{"formula": "hexagonal Ba3In", "sg": "P63/m", "xc": "r2SCAN meta-GGA", "unit cell volume [Å³]": 388.2, "number of atoms in the cell": 8}